Computed values

r²SCAN gives spinel tin(IV) nitride (Fd-3m) an elastic constant (C11) of 282 GPa, an elastic constant (C12) of 140 GPa and an elastic constant (C44) of 141 GPa.
r2SCAN+rVV10 predicts that Sn3AsTe2 (C2/c) has a states at the Fermi level per eV per atom of its element (Sn 5s) of 0.20, a states at the Fermi level per eV per atom of its element (Sn 5p) of 0.20, a states at the Fermi level per eV per atom of its element (As 4s) of 0.038, a states at the Fermi level per eV per atom of its element (As 4p) of 0.55, a states at the Fermi level per eV per atom of its element (Te 5s) of 0.019 and a states at the Fermi level per eV per atom of its element (Te 5p) of 0.45.
PBEsol predicts that Fe5PtCoNi3 (P4mm) (+0.8% biaxial strain in the (001) plane) has a density of states within about 0.2 eV of the Fermi level of 0.883 states/eV per atom, a spin polarisation near the Fermi level of -53.90 %, a largest spin moment on one atom of 2.688 μB, an energy relative to the unstrained cell of 1.216 meV/atom and a mean in-plane stress, positive in tension of 1.709 GPa.
r²SCAN predicts that RbGe<sub>3</sub>NbO<sub>9</sub> (P-6c2) has a largest longitudinal e of 0.03 C/m², a largest longitudinal d of 0.3 pC/N, a largest shear d of 0.6 pC/N, a size of hydrostatic d of 0.0 pC/N, a largest longitudinal g of 4.0 mV m/N and a largest thickness coupling k2 of 0.0 %.
r2SCAN+rVV10 gives Hg3Te2IBr (C2/m) an energy above hull of 3 meV/atom, a cohesive energy of 1.80 eV/atom, a density of 7.61 g/cm³ and a formation energy with spin-orbit coupling of -0.344 eV/atom. Experimentally, Hg3Te2IBr (monoclinic) has a density of 7.585 g/cm³ (calculated from lattice parameters, X-ray density).
PET-OMat-S (machine-learned potential) gives LuPtGe<sub>3</sub> (I4mm) a formation energy of -0.47 eV/atom.
r2SCAN+U gives NiP2TeO8 (P21/m) a mean electron effective mass of 40.00 m_e.
DD-PBE0 predicts that W substituting for Al in chalcopyrite AgAlS2 (I-42d) (1 in 10) has a theoretical widest gap near the Fermi level of 1.468 eV, a theoretical gap between filled and empty levels of 1.438 eV, a net spin moment of the cell of 1 μB and a largest spin moment on one atom of 0.572 μB. When undoped AgAlS2 (chalcopyrite, I-42d) is measured, the band gap is 3.13 eV.
r2SCAN+U predicts that BaMnAlF<sub>7</sub> (C2/c) has a shear modulus of 30.1 GPa, a Young's modulus of 79.5 GPa, a Poisson ratio of 0.32, a density of 4.53 g/cm³, a hydrostatic bulk modulus of 73.8 GPa and a universal anisotropy index of 0.39.
r²SCAN predicts that B19 MoIr (Pmma) has a net magnetic moment of 0.00 μB/atom.
r2SCAN+rVV10 predicts that RbGdTe<sub>4</sub> (P4/nbm) has a mean spins with what they induce (Gd) of 7 μB.
r2SCAN+rVV10 predicts that Au<sub>2</sub>SnS<sub>3</sub> (Cmc2<sub>1</sub>) has an energy above hull of 94 meV/atom, a cohesive energy of 3.58 eV/atom, a density of 6.77 g/cm³ and a formation energy with spin-orbit coupling of -0.178 eV/atom.
r2SCAN+rVV10 predicts that cubic CdS(110) on top of 1:2 ordered perovskite Ba<sub>3</sub>MgNb<sub>2</sub>O<sub>9</sub>(01-11), coincidence cell 3 has a work of separation of 0.584 J/m², a shortest distance across of 2.26 Å and an interface dipole of 1.21 eV.
r2SCAN+rVV10 predicts that Pnnm PtGe2(110) on Fm-3m LaP(100) (remark: this method failed a lab check: work of separation) has a work of separation of 1.51 J/m².
HSE06 predicts that Lu<sub>2</sub>AuCu (Pmc2<sub>1</sub>) has a formation energy of -0.58 eV/atom.
HSE06 gives BaZnMoF<sub>7</sub> (P2<sub>1</sub>/c) a theoretical band gap of 4.53 eV.